rhombohedral Bi₂Se₃ (space group #166), two-dimensional structure, thickness of 2 layers
functional: PBE+D3(BJ)
surface electron affinity: 5.1 eV

alpha-V₂O₅(010) slab, 5.8 Å thick
functional: PW91
surface electron affinity: 4.8 eV
measured: V2O5 (Pmmn): surface electron affinity = 6.46 eV

ordered In₀.₈Ga₀.₂P(112̄0) slab (space group #160), 6.1 Å thick
functional: r2SCAN meta-GGA
surface electron affinity: 4.6 eV

Ca2NI (space group R-3m), (11-20) surface, 7.5 Å film
functional: GGA-PBE
surface electron affinity: 2.1 eV

ordered PtS₀.₅SeTe₀.₅, two-dimensional structure
functional: PBE+D3(BJ)
remark: doubtful
electron affinity: 4.8 eV

ordered Mg₀.₅Zn₀.₅Br₂, two-dimensional structure
functional: r2SCAN meta-GGA
electron affinity: 3.4 eV

ordered Mg₀.₅Cd₀.₅S(112̄0) slab (space group #156), 10.2 Å thick
functional: HSE06@PBE
surface electron affinity: 3.6 eV

PbBr₂, Sb dopant on a Pb site in a sheet, 11.1% Sb doping
functional: HSE06 hybrid DFT
electron affinity: 4.2 eV